Ca2Hf7O16 in R-3 / r²SCAN / volume of the conventional unit cell (hexagonal axes, 75 atoms): 913.5 Å³ / volume per atom: 12.18 Å³
Pt2NiPdGe2Si2 in Pm / SevenNet-0 (machine-learned potential) / conventional cell volume (8 atoms): 122.6 Å³ / volume per atom: 15.32 Å³
Al3As2Sb in I-4m2 / r²SCAN / unit-cell volume (12 atoms): 299.5 Å³
CdZn4S3Se2 in I-4m2 / PET-OMat-S (machine-learned potential) / unit cell volume: 452.0 Å³ / number of formula units Z: 2 / volume per atom: 22.60 Å³
Co2N3 in P-3m1 / PBEsol / unit-cell volume (Z = 1): 40.30 Å³
GaSnIO6 in P312 / SevenNet-l3i5 (machine-learned potential) / unit-cell volume: 123.4 Å³ / number of formula units Z: 1 / volume per atom: 13.71 Å³
Au / AM05 / unit cell volume (4 atoms): 68.86 Å³
InSO3H in P-1 / r²SCAN / unit cell volume (12 atoms): 152.0 Å³
WB2 in R-3m / HSE06 / cell volume (hexagonal axes): 84.98 Å³ / number of formula units Z: 3
MgCd3HgSeTe4 in Cm / r²SCAN / volume of the conventional unit cell: 674.1 Å³ / number of atoms in the cell: 20
Mn2Fe3Ni7 in Fmmm / PBEsol / unit cell volume: 521.1 Å³ / number of atoms in the cell: 48
AuNi2Sn in Amm2 / PBE / unit cell volume: 244.3 Å³ / number of atoms in the cell: 16 / volume per atom: 15.27 Å³
Nd2MnReGe2 in P-4m2 / PBEsol / volume of the unit cell (Z = 1): 119.0 Å³ / volume per atom: 19.83 Å³
HfV3In2C2 in P3m1 / PET-OMAD-S (machine-learned potential) / unit cell volume (Z = 1): 111.9 Å³
Cs2Hg3Pb2S8 in P-1 / PBEsol / volume of the conventional unit cell (Z = 1): 438.9 Å³
Ag2ZnSiS4 in I-42m / r2SCAN+SOC / unit cell volume: 332.0 Å³ / number of formula units Z: 2
ZnS in Pm-3m / LDA / volume of the unit cell: 29.93 Å³ / number of atoms in the cell: 2 / volume per atom: 14.97 Å³
TlPbGeO3F in P-6m2 / SevenNet-l3i5 (machine-learned potential) / unit cell volume: 146.2 Å³ / number of atoms in the cell: 7
Ga4Al2AsSb5 in P3m1 / r2SCAN+rVV10+SOC / conventional cell volume (Z = 1): 332.6 Å³ / volume per atom: 27.72 Å³
Sr3Ag in Pm-3m / PET-OMAD-S (machine-learned potential) / cell volume: 152.2 Å³ / number of formula units Z: 1 / volume per atom: 38.06 Å³
Mn5Si3-type Y5Si3 / r²SCAN / volume of the conventional unit cell (Z = 2): 396.0 Å³
K2IrCl2Br4 in C2/m / r²SCAN / volume of the conventional unit cell: 521.6 Å³ / number of atoms in the cell: 18
YGaSi in P3m1 / r²SCAN / volume of the unit cell (Z = 1): 59.19 Å³ / volume per atom: 19.73 Å³
Cu15Al4 in P4/mmm / EAM (force field) / volume of the conventional unit cell (19 atoms): 235.3 Å³
CaAl2Cl8 in C2/c / r2SCAN+rVV10 / volume of the unit cell: 1183 Å³ / number of atoms in the cell: 44
LaCuZnGe2 in I-4m2 / HSE12 / unit cell volume (10 atoms): 189.7 Å³ / volume per atom: 18.97 Å³
CaIrGe2 in R-3m / r²SCAN / unit cell volume (hexagonal axes, Z = 3): 234.7 Å³
hcp Cd / PET-OMat-S (machine-learned potential) / conventional cell volume: 45.34 Å³ / number of atoms in the cell: 2
Sr2ZrTaO6 in Fm-3m / r²SCAN / unit cell volume (40 atoms): 547.1 Å³
rock-salt ZrN / PBEsol / volume of the conventional unit cell: 94.44 Å³ / number of formula units Z: 4 / volume per atom: 11.80 Å³
LaCuSTe in P21/c / PBEsol / cell volume V (16 atoms): 361.5 Å³
Sr2CoO3Cl in P21/m / r2SCAN+U / unit cell volume: 219.7 Å³ / number of atoms in the cell: 14